Calculated properties

Formula & Symmetry & Theory & Onset of direct absorption at 1 per μm [eV] & Calculated onset above band gap [eV] & Onset of direct absorption at 10 per μm [eV] & Direct absorption at 589 nm [per μm] & Efficiency of an ideal solar cell 0.5 μm thick by direct absorption [%] \\
\hline
MnInMoF₆ & P3̄1c, trigonal & r2SCAN+U shifted to the HSE06 gap & 4.13 & 0.25 & 4.35 & 0.00 & 0.0 \\
C₆H₃N₅ & P2₁/c, monoclinic & r2SCAN+rVV10 shifted to the HSE06 gap & 3.89 & 0.06 & 3.92 & 0.00 & 0.1 \\